Computed values

HfTaAl [P63/mmc] | WC | K_0 154 GPa